With r2SCAN, we obtain for Sc2WO6 (P2_12_12, No. 18) an electronic permittivity of 4.85, a lowest optical vibration at Γ of 61 cm⁻¹, a highest vibration at Γ, with the longitudinal shift of 849 cm⁻¹ and a mean frequency of the polar vibrations of 205 cm⁻¹.
Calculations on Ho2ZnTiO6 (P2_1/m, No. 11) with r2SCAN yield an electronic permittivity of 4.89, a lowest optical vibration at Γ of 79 cm⁻¹, a highest vibration at Γ, with the longitudinal shift of 720 cm⁻¹ and a mean frequency of the polar vibrations of 169 cm⁻¹.
With r2SCAN, we obtain for cubic KSbF6 an electronic permittivity of 1.95.
With r2SCAN, we obtain for WO(SeO3)2 (P1, No. 1) an electronic permittivity of 4.58.
With r2SCAN, we obtain for ordered ZnTe0.5S0.5 (I-42d, No. 122) an electronic permittivity of 6.78, a lowest optical vibration at Γ of 70 cm⁻¹ and a highest vibration at Γ, with the longitudinal shift of 317 cm⁻¹.
Calculations on elpasolite Cs2KGaF6 with r2SCAN yield an electronic permittivity of 2.22, a lowest optical vibration at Γ of 69 cm⁻¹ and a highest vibration at Γ, with the longitudinal shift of 523 cm⁻¹.
With r2SCAN, we obtain for WOBr3 (Immm, No. 71) an electronic permittivity of 5.77, a lowest optical vibration of -16 cm⁻¹, a highest vibration at Γ, with the longitudinal shift of 741 cm⁻¹, a largest principal refractive index of 2.72 and a largest principal Born charge of W of 11.64 e.
With r2SCAN, we obtain for Ga2AlSb3 (Imm2, No. 44) an electronic permittivity of 13.29, a lowest optical vibration at Γ of 61 cm⁻¹, a highest vibration at Γ, with the longitudinal shift of 322 cm⁻¹ and a polar coupling factor 1/ε∞ − 1/ε0 of 0.0065.
Calculations on PbSnO3 (R3c, No. 161) with PBEsol yield an electronic permittivity of 6.17, a lowest optical vibration at Γ of 63 cm⁻¹, a highest vibration at Γ, with the longitudinal shift of 708 cm⁻¹ and a width of negative permittivity between 30 and 330 cm⁻¹ of 123 cm⁻¹.
Calculations on KBeAs (P63/mmc) with r2SCAN yield an electronic permittivity of 6.11.
With HSE06, we obtain for SrMg2As2 (P-3m1, No. 164) an electronic permittivity of 7.49, a lowest optical vibration at Γ of 108 cm⁻¹ and a highest vibration at Γ, with the longitudinal shift of 301 cm⁻¹.
Calculations on RbTaWO6 (Imma, No. 74) with r2SCAN yield an electronic permittivity of 4.68.
Calculations on Li6MgBr6Cl2 (Fm-3m, No. 225) with r2SCAN yield an electronic permittivity of 3.09, a lowest optical vibration at Γ of -60 cm⁻¹ and a highest vibration at Γ, with the longitudinal shift of 364 cm⁻¹.
With r2SCAN, we obtain for BaAg2Se2 (P-3m1, No. 164) an electronic permittivity of 7.24.
With r2SCAN, we obtain for Ac2O2(C4O4) (C2/m, No. 12) an electronic permittivity of 3.58.
Calculations on HfS2 (Pnma, No. 62) with r2SCAN yield an electronic permittivity of 8.23. Experimentally, HfS2 (P-3m1) has an electronic permittivity of 6.2 (in the basal plane, infrared reflectivity).
Calculations on Cs2TlSb (Fm-3m, No. 225) with HSE06 yield an electronic permittivity of 19.99, a lowest optical vibration at Γ of -39 cm⁻¹ and a highest vibration at Γ, with the longitudinal shift of 84 cm⁻¹.
Calculations on ZrGeO4 (Cmmm, No. 65) with r2SCAN yield an electronic permittivity of 4.49, a lowest optical vibration of 132 cm⁻¹, a highest vibration at Γ, with the longitudinal shift of 818 cm⁻¹, a largest principal refractive index of 2.20 and a largest principal Born charge of Zr of 6.07 e.
With r2SCAN, we obtain for RuSbAs (Pmn2_1, No. 31) an electronic permittivity of 21.24, a lowest optical vibration of 99 cm⁻¹, a highest vibration at Γ, with the longitudinal shift of 298 cm⁻¹, a largest principal refractive index of 4.99 and a mean Born charge of Ru of -6.18 e.
Calculations on ScRu2NbTe2 (P-4m2, No. 115) with r2SCAN yield an electronic permittivity of 16.79, a lowest optical vibration of 111 cm⁻¹, a highest vibration at Γ, with the longitudinal shift of 287 cm⁻¹, a largest principal refractive index of 4.14 and a mean Born charge of Ru of -6.16 e.
Calculations on KNaSe2S (P2_1, No. 4) with r2SCAN yield an electronic permittivity of 5.75.
Calculations on RaZrO3 (Pm-3m) with r2SCAN yield an electronic permittivity of 4.56, a lowest optical vibration at Γ of 120 cm⁻¹, a highest vibration at Γ, with the longitudinal shift of 648 cm⁻¹ and a mean frequency of the polar vibrations of 159 cm⁻¹.
With r2SCAN, we obtain for Rb2CuRhBr6 (P-3m1, No. 164) an electronic permittivity of 4.98.
Calculations on MgCN2 (R3m, No. 160) with r2SCAN yield an electronic permittivity of 2.77, a lowest optical vibration at Γ of 83 cm⁻¹, a highest vibration at Γ, with the longitudinal shift of 2328 cm⁻¹ and a mean frequency of the polar vibrations of 102 cm⁻¹.
Calculations on LiTlCaO3 (C2/m, No. 12) with r2SCAN yield an electronic permittivity of 4.49, a lowest optical vibration of 35 cm⁻¹, a highest vibration at Γ, with the longitudinal shift of 546 cm⁻¹ and a frequency of Li in step with its own copies of 256 cm⁻¹.
With r2SCAN, we obtain for TiGeO4 (P2/c) an electronic permittivity of 5.50, a lowest optical vibration at Γ of 166 cm⁻¹, a highest vibration at Γ, with the longitudinal shift of 816 cm⁻¹ and a mean frequency of the polar vibrations of 275 cm⁻¹.
Calculations on RbAlF4 (P4/mbm, No. 127) with r2SCAN yield an electronic permittivity of 2.02, a lowest optical vibration at Γ of 48 cm⁻¹ and a highest vibration at Γ, with the longitudinal shift of 778 cm⁻¹.
With r2SCAN, we obtain for Ac3O4Br (Cm, No. 8) an electronic permittivity of 3.86, a lowest optical vibration at Γ of 68 cm⁻¹, a highest vibration at Γ, with the longitudinal shift of 502 cm⁻¹ and a mean frequency of the polar vibrations of 119 cm⁻¹.
Calculations on hexagonal GaN with r2SCAN yield an electronic permittivity of 5.40. In the lab, GaN (P63mc) shows an electronic permittivity of 5.35 (wurtzite, high-frequency).
With r2SCAN, we obtain for In2(CN2)3 (C2/m, No. 12) an electronic permittivity of 3.81, a lowest optical vibration at Γ of 115 cm⁻¹ and a highest vibration at Γ, with the longitudinal shift of 2258 cm⁻¹.
With r2SCAN, we obtain for cubic BaZrO3 (Pm-3m, No. 221) an electronic permittivity of 4.48, a lowest optical vibration of 104 cm⁻¹, a highest vibration at Γ, with the longitudinal shift of 691 cm⁻¹, a largest principal refractive index of 2.12 and a largest principal Born charge of Zr of 6.01 e. Experimentally, it has an electronic permittivity of 4.
Calculations on WPo3O9 (P-3, No. 147) with r2SCAN yield an electronic permittivity of 5.63.